First-principles data

Hf3NbCN3 (No. 38), (001)-plane biaxial strain: -1% by PBEsol+DMFT => coefficient of the T-linear term in the electronic heat capacity 5.976 mJ/(mol K²)
TiZrVTe6 (Cm), -0.8% biaxial strain in the (001) plane by PBEsol+DMFT => coefficient of the T-linear term in the electronic heat capacity 50.652 mJ/(mol K²)